Calculated properties

Compound & Space group & Functional & Elastic stiffness C15 [GPa] \\
\hline
rhombohedral Sr7Sn(BO3)6 & R-3, No. 148 & r2SCAN & 6.4 \\